When Ta2WMo2O14 in R-3m is calculated with r²SCAN+rVV10, the density is 5.64 g/cm³, the energy above competing phases is 29 meV/atom and the cohesive energy is 6.55 eV/atom.
When Mg$_{3}$GeN in No. 221 is calculated with r²SCAN, the density is 3.48 g/cm³, the energy above competing phases is 100 meV/atom, the cohesive energy is 3.28 eV/atom and the states at Fermi level is 0.59 per eV per atom.
We ran r²SCAN on CaAu6Ga4 in P-6 (remark: elastically unstable) and found that its density is 11.3 g/cm³.
We ran r²SCAN on HfIr$_{2}$Zn in No. 225 and found that its density is 16.93 g/cm³, its mean distance to the nearest neighbour is 2.715 Å, its lattice constant a is 6.270 Å and its mean distance from the Ir site to its 8 nearest neighbours is 2.715 Å.
We ran r²SCAN on Zn$_{4}$HfN$_{4}$ in No. 13 and found that its density is 7.61 g/cm³, its energy above competing phases is 142 meV/atom and its cohesive energy is 3.89 eV/atom.
When KCrO$_{3}$F in No. 1 is calculated with r²SCAN, the density is 2.73 g/cm³, the energy above competing phases is -2 meV/atom and the cohesive energy is 4.48 eV/atom. When KCrO3F (tetragonal, I41/a) is measured, the density is 2.66 g/cm³ (single crystal).
When Co$_{2}$UN$_{2}$ in No. 99 is calculated with r²SCAN, the density is 10.69 g/cm³, the energy above competing phases is 175 meV/atom, the cohesive energy is 5.66 eV/atom and the states at Fermi level is 0.56 per eV per atom.
We ran r²SCAN+rVV10 on Bi$_{5}$Fe$_{2}$O$_{12}$ in No. 12 and found that its density is 8.72 g/cm³, its energy above competing phases is 40 meV/atom, its cohesive energy is 4.32 eV/atom and its states at Fermi level is 0.20 per eV per atom.
We ran r²SCAN on Cu$_{2}$ZnSiSeS$_{3}$ in No. 8 and found that its density is 4.41 g/cm³, its energy above competing phases is 10 meV/atom and its cohesive energy is 3.79 eV/atom.
When ordered Rb$_{0.5}$K$_{0.5}$TlBr$_{1.5}$Cl$_{0.5}$ in No. 6 is calculated with HSE06, the density is 4.400 g/cm³, the mean distance to the nearest neighbour is 3.313 Å, the lattice constant a is 8.237 Å, the lattice constant b is 4.763 Å, the lattice constant c is 8.238 Å and the β of the conventional cell is 109.2 °.
When Ba2Hg2AsSbF2 in P4mm is calculated with GGA-PBEsol, the density is 7.986 g/cm³, the mean distance to the nearest neighbour is 2.741 Å, the lattice constant a is 4.532 Å and the mean distance from the Hg site to its 8 nearest neighbours is 3.034 Å.
We ran r²SCAN on ZrTiMn4 in C2/m and found that its density is 6.43 g/cm³, its cohesive energy is 4.02 eV/atom and its states at Fermi level is 0.52 per eV per atom.
We ran r²SCAN+rVV10 on amorphous Ta77Ga18Nb5 oxide (remark: a learned potential made the glass) and found that its density is 6.860 g/cm³, its Young's modulus is 82.167 GPa, its mean coordination of the cations is 5.417, its mean bond length is 1.950 Å and its formation energy is -2.864 eV/atom.
We ran r²SCAN on Dy3P2Se in P-3m1 and found that its density is 7.55 g/cm³, its energy above competing phases is -7 meV/atom and its states at Fermi level is 0.20 per eV per atom.
When In3W5O15 in P4/mbm is calculated with r²SCAN, the density is 8.35 g/cm³, the energy above competing phases is 70 meV/atom, the cohesive energy is 5.88 eV/atom and the states at Fermi level is 0.24 per eV per atom.
When W$_{18}$O$_{49}$ in No. 10 is calculated with r²SCAN+U, the density is 7.66 g/cm³, the energy above competing phases is 8 meV/atom and the states at Fermi level is 0.09 per eV per atom. Experiment gives it a density of 7.78 g/cm³ (γ, theoretical (X-ray) density).